Calculated properties

crystal  space group  method  result
orthorhombic SrCu3Al2  Cmcm  r2SCAN  unit cell volume (24 atoms) 429.1 Å³
monoclinic Cs4AsP5  Cm  r2SCAN  cell volume 742.2 Å³; number of formula units Z 2; volume per atom 37.11 Å³